Calculated properties

According to r2SCAN, WRe3Fe4P4 [Pmc21] has a total spin moment of 0.00 μB per formula unit. According to rVV10, orthorhombic cerium monosilicide [No. 62] has a total spin moment per formula unit of 0.93 μB. At the r2SCAN level, hexagonal Sc$_3$N$_2$S [No. 194] shows a net moment of 0.00 μB/formula unit. At the r2SCAN level, orthorhombic nickel(II) selenate [No. 63] shows a magnetic moment per formula unit of 0.00 μB. According to r2SCAN, tetragonal PbAm$_2$O$_2$ [No. 139] has a magnetic moment per formula unit of 11.81 μB. At the r2SCAN level, rhombohedral Rb$_3$Mo$_2$I$_9$ [No. 160] shows a total spin moment per formula unit of 0.00 μB. At the rev-vdW-DF2 level, Sb3AsO6 [P1] shows a magnetic moment of 0.00 μB per formula unit. According to r2SCAN, orthorhombic La$_2$Ru$_5$B$_4$ [No. 69] has a total magnetic moment of 0.00 μB per formula unit. At the r2SCAN level, Cr3IrN [Pm-3m] shows a total magnetic moment of 1.70 μB per formula unit. According to r2SCAN, tetragonal La$_3$Th [No. 123] has a total magnetic moment per formula unit of 0.00 μB. At the r2SCAN+U level, triclinic Li$_3$Mn$_3$Ti$_2$O$_{10}$ [No. 2] shows a total spin moment of 0.00 μB per formula unit. According to r2SCAN, orthorhombic ZrPtSn [No. 62] has a net magnetic moment of 0.00 μB/formula unit.